Calculated properties

Task: estimate the r²SCAN+U+rVV10 result for monoclinic Cr2FO3 (space group Cc).
Answer: unit cell volume 237.1 Å³, number of atoms in the cell 24 and volume per atom 9.880 Å³

Task: estimate the DFT-PBEsol result for half-Heusler PtSbSc.
Answer: unit cell volume (12 atoms) 251.4 Å³

Task: estimate the SevenNet-0 (machine-learned potential) result for wurtzite MgSe (space group P63mc).
Answer: unit cell volume 108.1 Å³ and number of formula units Z 2

Task: estimate the DFT-r2SCAN result for Ti3WC4 (space group C2/m).
Answer: unit cell volume (Z = 2) 162.1 Å³